Calculated properties

## Co2PtS4 [Fd-3m]
r²SCAN results
Co root mean square displacement (1D RMSD) at 0 K: 0.039 Å
Pt root mean square displacement (1D RMSD) at 0 K: 0.031 Å
S root mean square displacement (1D RMSD) at 0 K: 0.045 Å

## Rb2P2S6 [Immm, no. 71]
r²SCAN+rVV10 results
Rb root mean square displacement (1D RMSD) at 0 K: 0.057 Å
P root mean square displacement (1D RMSD) at 0 K: 0.053 Å
S root mean square displacement (1D RMSD) at 0 K: 0.064 Å